Crystal; Symmetry; Theory; Remark; Result
TiSiC2; P-6m2; r2SCAN+rVV10; -; "unit-cell volume (4 atoms) 45.87 Å³; volume per atom 11.47 Å³"
Fe-Pd-Ga compound FePd6Ga; P4/mmm; r²SCAN; -; volume of the unit cell (Z = 1) 116.2 Å³
KZr3O2N2; P6_3/mmc; r²SCAN; -; "volume of the unit cell 209.8 Å³; number of atoms in the cell 16"
TiAl3N4 (titanium aluminum nitride); I4/mmm; GGA-PBEsol; -; "unit cell volume (Z = 2) 138.3 Å³; volume per atom 8.644 Å³"
ZnSiO3; C2/m; rigid-ion Morse (force field); doubtful: it relaxed to a cell whose proportions differ from the given one's by over 8%; "unit cell volume (20 atoms) 215.6 Å³; volume per atom 10.78 Å³"
PI3; P6_3; r2SCAN+rVV10; -; "unit cell volume 315.6 Å³; number of formula units Z 2"
DyPtBi; F-43m; GGA-PBEsol; -; "cell volume V (12 atoms) 295.9 Å³; volume per atom 24.66 Å³"
Ni2AuInSb (nickel gold indium antimonide); P3m1; MACE-MPA-0 (machine-learned potential); -; cell volume (Z = 1) 87.34 Å³